DFT results

When orthorhombic Pt2Ge3 [Pnma, #62] is calculated with G0W0 from r2SCAN, the lifetime of electrons at 2 eV by G0W0 is 12.5 fs, the inelastic mean free path of electrons at 2 eV by G0W0 is 6.1 nm, the inelastic mean free path of electrons at 5 eV by G0W0 is 1.5 nm, the lifetime of holes at 2 eV by G0W0 is 9.5 fs and the inelastic mean free path of holes at 2 eV by G0W0 is 2.9 nm.
When hexagonal Ta2Rh3Ge [P6_3/mmc, #194] is calculated with G0W0 from r2SCAN, the lifetime of electrons at 2 eV by G0W0 is 6.0 fs, the inelastic mean free path of electrons at 2 eV by G0W0 is 1.7 nm, the inelastic mean free path of electrons at 5 eV by G0W0 is 0.7 nm, the lifetime of holes at 2 eV by G0W0 is 5.9 fs and the inelastic mean free path of holes at 2 eV by G0W0 is 1.7 nm.